Calculated properties

When Li2TaNbO6 in R-3, no. 148 is calculated with GGA-PBEsol, the average high-frequency dielectric constant is 5.906, the zero-frequency electronic refractive index (directional average) is 2.430 and the ne − no is 0.111.

We ran PBE+D3(BJ) on ZnTe in F-43m, no. 216 (+2% isotropic strain within the (001) plane) (remark: doubtful) and found that its average high-frequency dielectric constant is 8.961. Experimentally, unstrained ZnTe (F-43m) has an electronic permittivity of 7.28 (300 K).